O vacancy in YScO2(O2) (Cm) (site 2a at 0.33 0 0.1) was studied in r2SCAN with HSE06 band edges, where its unpaired electrons (charge 0) equals 0.00, its unpaired electrons (charge -1) equals 1 and its unpaired electrons (charge -2) equals 0.00.
Within r2SCAN+rVV10 with HSE06 band edges, Li_Ca in Sn₂CaF₆ (No. 2) is found to have a unpaired electrons (charge +1) of 0.00, a unpaired electrons (charge 0) of 1 and a unpaired electrons (charge -1) of 0.00.